Calculated properties

With PBE+U, we obtain for holmium nickel ruthenium oxide (Ho₂NiRuO₆) [P2₁/c] a unit cell volume (20 atoms) of 228.6 Å³. Calculations on intermetallic MnGa₄ [Im3̄m] with vdW-DF-cx yield a unit cell volume of 169.9 Å³, a number of formula units Z of 2 and a volume per atom of 16.99 Å³.